| compound | symmetry | method | cell volume V (Z = 1) [Å³] |
|---|---|---|---|
| FeCoGa2 | #123 | DFT-PBEsol | 46.06 |